First-principles data

At the r2SCAN level, Cs₃ScF₆ [P2₁/c, No. 14] shows an electron effective mass mn* (density of states) of 0.49 m_0, an effective DOS Nc (T = 300 K) of 8.5e+18 cm^-3, a gap to the next-higher conduction band of 0.39 eV, a mh* of 21 m_0, a mdh* of 18 m_0 and an effective DOS Nv (T = 300 K) of 1.9e+21 cm^-3.

According to r2SCAN, CaZnO₂ [P3₁21, No. 152] has a mean Ca Bader volume of 12.6 Å^3, a mean Zn Bader volume of 11.1 Å^3 and a mean O Bader volume of 15.6 Å^3.

At the r2SCAN level, Pt₂Ga₃ [P3̄m1, No. 164] shows a wavelength of the reflectance dip of 670 nm and a R at the reflectance dip of 47 %.

According to r2SCAN, K2In2B2P4O16(OH)2 [P-1] has an average Bader charge of K of 0.89 e, an average Bader charge of In of 2.13 e, an average Bader charge of H of 0.62 e, an average Bader charge of B of 2.46 e, an average Bader charge of P of 3.89 e and an average Bader charge of O of -1.54 e.